## Cu3MoTe4 (P-43m)
r²SCAN+rVV10 results
G-modulus: 18.4 GPa
modulus of elasticity: 46.0 GPa
Poisson's ratio ν: 0.25
ρ: 6.54 g/cm^3
incompressibility K: 30.6 GPa
universal elastic anisotropy (A_U): 0.26

## As4Ni3RuY2 (P-4m2)
r²SCAN results
G-modulus: 52.0 GPa
modulus of elasticity: 139 GPa
Poisson's ratio ν: 0.34
ρ: 7.71 g/cm^3
incompressibility K: 141 GPa
universal elastic anisotropy (A_U): 0.20

## Cu3Sn (P63/mmc), under biaxial strain of -1.2% in the (11-20) plane
r²SCAN results
strain along the (11-20) plane normal: 1.518 %

## InTaO4 (Cmmm)
r²SCAN shifted to the HSE06 gap results
n(0): 2.07
high-frequency dielectric constant: 4.27
n(589 nm): 2.11
birefringence in the long-wavelength limit: 0.197
Δn at 589 nm: 0.211
reciprocal dispersive power: 33

## Ge4Te3Se (R3m), F on Te's site, in the growth that favours it most
r²SCAN+rVV10 with HSE06 band edges results
formation energy ΔE_f with the Fermi level at the center of the bandgap: 0.55 eV

## cubic CdSe (100) with a TiC (100) overlayer
r²SCAN+rVV10 results
remark: this method failed a lab check: work of separation
W_sep: 0.764 J/m^2

## IrNiRh2 (P4mm)
r²SCAN results
ε_2^inter(3 eV): 14
ε_2^inter(5 eV): 4.5

## Ag2BaF8Ti (P2/m), (100) plane strained biaxially by +1.5%, remaining dimensions unchanged
HSE results
computed smallest direct gap: 3.955 eV

## HP-bismuth trioxide (P31c)
r²SCAN results
low-frequency dielectric constant: 39.1
measured: Bi2O3 (P21/c): static permittivity = 18.2 (298 K, at 2 MHz)

## AgBa4RhZn2 (P-6m2)
r²SCAN+rVV10 results
n(Ba 5p) per atom summed over filled states: 6.0
E_F-referenced center of mass of the occupied Ba 5p partial DOS: -14.35 eV
n(Rh 4d) per atom summed over filled states: 9.0
E_F-referenced center of mass of the occupied Rh 4d partial DOS: -1.88 eV
n(Ag 4d) per atom summed over filled states: 9.9
E_F-referenced center of mass of the occupied Ag 4d partial DOS: -5.33 eV

## sulvanite-type copper vanadium selenide
r²SCAN + spin-orbit coupling results
remark: The undoped crystal's own electrons and holes change the coefficient by 10 μV/K or more up to 10¹⁸ per cm³ at 900 K, and the second set's often at heavier doping and lower temperature too. Those values hang on the gap, and on giving electrons and holes the same relaxation time. r2SCAN usually makes a gap too narrow. HSE06 gives these bands a gap of 1.69 eV
intrinsic charge-carrier density (n_i, 600 K): 2.8e+16 per cm³
intrinsic charge-carrier density (n_i, 900 K): 1.4e+18 per cm³

## Ni2Pr2Sn (Immm), (101) surface plane, a half-occupied layer of Ni termination above Pr
r²SCAN results
work function: 3.45 eV

## C3Hf8N3P2 (P-3m1)
r²SCAN results
electronic density of states at the Fermi level N(E_F): 0.18 per eV per atom

## CuInSe8Ti4 (I-4m2), neutral point defect Vac(Se) (next to 1 Cu and 3 Ti), 28 atoms/cell
HSE results
N(E) within ~0.4 eV of E_F: 0.040 states/eV per atom
spin polarisation near the Fermi level: 91.84 %
net spin magnetisation per cell: 8 Bohr magnetons
largest local magnetic moment (spin contribution): 0.937 Bohr magnetons

## K2LaO12Pu3 (C2/m)
r²SCAN+U results
average Bader charge of K: 0.90 e
average Bader charge of La: 2.23 e
average Bader charge of Pu: 2.72 e
average Bader charge of O: -1.02 e

## ordered Mg0.125Cd0.875S0.125Se0.875 (P3m1)
GGA-PBEsol results
remark: without LO-TO splitting
highest Γ-point phonon frequency: 299 cm^-1

## RaFeBr4 (I4122)
r²SCAN+U+rVV10 shifted to the HSE06 gap results
E_onset (direct absorption, α = 1/μm): 3.89 eV
computed absorption onset relative to the band gap: 0.36 eV
E_onset (direct absorption, α = 10/μm): 4.83 eV
α at 589 nm (direct transitions only): 0.00 per μm
ideal solar cell efficiency for a 0.5 μm thick absorber with direct absorption only: 0.2 %

## Ba2F2GeTe2 (P-4m2)
r²SCAN+rVV10 results
nearest-neighbour Ba–F distance: 2.65 Å
nearest-neighbour Ge–Te distance: 2.91 Å

## Co2PdY2 (I4/mmm)
r²SCAN results
incompressibility: 94 GPa

## skippenite (Bi2TeSe2) (R-3m)
r²SCAN+rVV10 results
ρ: 7.55 g/cm^3
energy above the convex hull of competing phases: 41 meV per atom
E_coh per atom: 2.95 eV per atom
measured: density = 7.94 g/cm³ (skippenite, calculated from X-ray cell)

## IrTi5W4 (P4/mmm)
PET-OMAD-S (machine-learned potential) results
incompressibility: 190 GPa

## Al2Au3Pd2 (C2/m)
r²SCAN results
resistivity × MFP, worst axis: 13.6 ×10⁻¹⁶ Ω m²

## Sn(100) on ThO2(110) (fluorite structure)
r²SCAN+rVV10 results
remark: this method failed a lab check: a work of adhesion's change between two substrates
W_sep: 0.870 J/m^2
W_adh (upper limit 2 × metal surface energy): 0.865 J/m^2
θ_c: 62.8 °

## La2NiAgC (P4/mmm)
r²SCAN results
unscreened plasma energy of the conduction electrons: 4.15 eV
minimum unscreened plasma energy over polarizations: 3.48 eV
lowest plasmon energy: 9.42 eV
plasmonic quality factor −ε_1/ε_2 at 633 nm: 0.00
total solar absorptance of an opaque surface: 45 %
T_vis of a 10 nm film: 31 %